Calculated properties

Crystal	Space group	System	Functional	Workfunction [eV]
Sn2Zr (10-11) surface	P6_222	-	r2SCAN meta-GGA	4.31
Mo2V (001) surface	Cmcm	slab thickness = 13.0 Å	r2SCAN+SOC	4.56